Computed values

Formula & Symmetry & Case & Theory & Static dielectric constant \\
\hline
tetragonal BeCN2 & No. 122 & - & r²SCANh & 6.5 \\
β-CdO4U & - & uniaxial strain ∥ [001]: +0.8% & r2SCAN & 14.5 \\